DFT results

PBEsol gives As2 B5 N3 (Cm) ((001) plane strained biaxially by -2%) a cell volume per atom of 8.4 Å3/atom.
r²SCAN predicts that Ir16 Li1 O48 Y7 (P31m) has a bulk modulus K of 145 GPa.
r2SCAN+rVV10 gives amorphous C53Si26N14O7 at 2.955 g/cm³ (remark: a learned potential made the glass) a harmonic cV at 500 K of 1.05 kJ/(kg K) and a harmonic cV at 600 K of 1.15 kJ/(kg K).
vdW-DF-cx gives Ce3Al (P63/mmc) a magnetization M of 0.28 μB/atom.
HSE06 predicts that Tl2CdNp3O12 (C2/m) has a theoretical E_gap of 2.85 eV.
r2SCAN+rVV10 gives the (110) surface of Ba3InSe4Cl (I4/mcm) (ending in half a plane of Ba2Cl2 over 2 Se, from the bulk band edges) a CBM depth below vacuum of 2.62 eV.
HSE06 predicts that a substitutional W impurity at the Te site (W_Te) in amorphous tellurium-oxygen (33.3 at.% Te and 66.7 at.% O) (remark: this method failed its lab check; a learned potential made the glass) has a standard deviation over sites of the +2/+1 transition level above the valence band edge of 0.21 eV.
r²SCAN predicts that CuZn2F6 (P42/mnm) (remark: elastically unstable) has a crystal density of 5.00 g cm⁻³.